C15H18ClNO4S [P21] by r2SCAN+rVV10 => NN C–S separation 1.81 Å
CuNiSe2 [No. 2] by DFT-r2SCAN => compression modulus 64 GPa
CaCuSF [No. 129] by DFT-r2SCAN => computed band gap 2.1 eV
CaPdO3 [No. 182] by SevenNet-l3i5 (machine-learned potential) => stiffness matrix element C44 41.16 GPa, Poisson's ratio (Voigt–Reuss–Hill average) 0.300, polycrystalline longitudinal elastic wave velocity v_l 5.758 km s⁻¹, S-wave velocity of the polycrystalline material 3.079 km s⁻¹, θ_D from elastic constants 423.1 K
Sc4As2O9 [No. 1] by r2SCANh => net magnetization 0.0 μB per atom
CuP10 [No. 2], H_i defect, in the growth environment that most promotes this defect by r2SCAN+rVV10 with HSE06 band edges => formation energy for E_F in the middle of the band gap 1.44 eV
La0.875Bi0.125VO4 [No. 141], random solid solution by DFT-r2SCAN => formation energy from the elements -3.1 eV atom⁻¹
Sn2GeSiO8 [C2/m] by DFT-HSE06 => computed band gap 3.5 eV
hexagonal La2O3 [No. 164], V_La–Si_La center by DFT-r2SCAN (remark: Si_La–v_La can rearrange into a lower defect) => metastable trap level E_t − E_v (1-/2-) 0.36 eV
Y2CS [R-3m], at 600 K by DFT-r2SCAN => median MFP of heat-carrying phonons 14 nm, median v_g of heat-carrying phonons 3.2 km s⁻¹, median relaxation time of heat-carrying phonons 4.3 ps
Zr5Ni2Rh [No. 140] by DFT-r2SCAN => occupation n_4d per Zr atom 3.1, occupied Zr 4d band center relative to the Fermi level -1.94 eV, occupation n_3d per Ni atom 8.8, occupied Ni 3d band center relative to the Fermi level -2.35 eV, occupation n_4d per Rh atom 8.2, occupied Rh 4d band center relative to the Fermi level -3.28 eV
ZrGe2O6 [C2/c], Al on Zr's site by r2SCAN with HSE06 band edges => number of unpaired electrons (q = +1) 0.00, number of unpaired electrons (q = 0) 1, number of unpaired electrons (q = -1) 0.00
P42/n Nb3Si(100) on I4/mmm WSi2(001) by r2SCAN+rVV10 => interface separation energy 4.15 J/m2, shortest distance across the interface 2.36 Å, contact potential difference Φ(Nb3Si) − Φ(WSi2) -0.846 eV
BaCa2Au [No. 63] by DFT-r2SCAN => plasma frequency 2.69 eV, v_F,rms 3.32 ×10⁵ m/s, product of resistivity and mean free path 24.3 ×10⁻¹⁶ Ω m², smallest intraband plasma frequency 2.63 eV, largest principal plasma frequency 2.77 eV, resistivity–mean free path product along the best axis 22.5 ×10⁻¹⁶ Ω m²
Sr2Mg3Au6 [No. 167] by DFT-r2SCAN => unscreened Drude plasma energy 3.76 eV, unscreened plasma energy (minimum over polarisation directions) 3.63 eV, −Re(ε)/Im(ε) at a wavelength of 633 nm 0.63, solar energy absorption of an opaque layer 32 %, visible light transmittance of a 10 nm film 29 %, width of the energy range where the principal components of Re ε differ in sign 0.00 eV
LiRhAl2 [No. 225] by DFT-r2SCAN => formation energy from the elements -0.7 eV atom⁻¹
Ga(SO4)F [P-1], (011) surface, ending in O over S by DFT-r2SCAN => displacement of surface oxygen atoms away from the middle of the slab 0.11 Å
SrGe2P2 [P42mc] by DFT-r2SCAN => m_e* 0.42 m₀
Ca2Pt2Cd [No. 71], (001) surface, Ca-terminated, with Pt2Cd beneath by DFT-r2SCAN => azimuthally averaged tensile surface stress 1.6 N/m
BeCo2O4 [No. 227] by HSEsol => computed band gap 4.0 eV
YMg2Cr3S8 [No. 166], at T = 600 K by DFT-r2SCAN => median MFP of heat-carrying phonons 48 nm, median v_g of heat-carrying phonons 2.8 km s⁻¹, median relaxation time of heat-carrying phonons 15 ps
CoFe2Se4 [No. 8] by DFT-HSE06 => computed band gap 0.0 eV
C32H28F6N8O4Zn [No. 2], Cl_F defect, Wyckoff site 2i, x = 0.5, y = 1.0, z = 0.66 by r2SCAN+rVV10 with HSE06 band edges => zero-phonon line for hole capture in charge state -1 4.28 eV
Ca5Ag2Bi [No. 140] by DFT-r2SCAN => mean atomic volume 30 Å3/atom
CsCuRhF6 [Imma] by r2SCAN+U => net magnetization 0.0 μB per atom
SrPtP2 [Cmcm] by DFT-r2SCAN => resistivity–mean free path product along the worst axis 60.9 ×10⁻¹⁶ Ω m²
Cs2UBr2F4 [No. 71] by r2SCAN+U shifted to the HSE06 gap => refractive index along the a axis at 589 nm 1.59, refractive index along the b axis at 589 nm 1.58, refractive index along the c axis at 589 nm 1.64
GdCu2Ge2 [No. 139] by DFT-r2SCAN => R at λ = 450 nm 48 %, R at λ = 550 nm 49 %, R at λ = 633 nm 51 %, R at λ = 650 nm 51 %
Ba3MgAu4 [No. 63] by DFT-r2SCAN => surface energy γ of the lowest-energy face in its most stable termination 0.36 J/m2, work function Φ for the most stable facet and termination 2.14 eV
YZrFe8B2 [No. 191] by DFT-r2SCAN => resistivity–mean free path product along the worst axis 16.8 ×10⁻¹⁶ Ω m², current spin polarisation P 37 %
TlPSeS2 [No. 71] by r2SCAN+rVV10 => electric field gradient V_zz at S 17.5 ×10²¹ V/m², asymmetry parameter η of the S EFG tensor 0.10, absolute value of the nuclear quadrupole coupling constant of sulfur 29.4 MHz, highest NQR transition frequency for S 14.7 MHz
Cd2ZnSe2S [No. 36], (310) surface by r2SCAN+rVV10 => surface energy 0.5 J/m2